Task: estimate the r2SCAN+SOC result for SrPo (Fm-3m).
Answer: ni(600 K) 4.2e+14 cm^-3 and ni(900 K) 3.9e+16 cm^-3

Task: estimate the r2SCAN result for Mn3Fe3Si2 (R3m).
Answer: Mn 3d contribution to N(EF) in states per eV per Mn atom 0.62, Fe 3d contribution to N(EF) in states per eV per Fe atom 0.41 and Si 3p contribution to N(EF) in states per eV per Si atom 0.19